Within PET-OMat-S+D3(BJ) (machine-learned potential), an atomically thin sheet of La2SnI2 [P-3m1] (thickness of 3 layers) is found to have a cleavage energy E_cl of 0.2 J m-2.
Within rVV10, an atomically thin sheet of WSnS2Te2 [Cm] (thickness of 2 layers) is found to have a cleavage energy E_cl of 0.5 J m-2.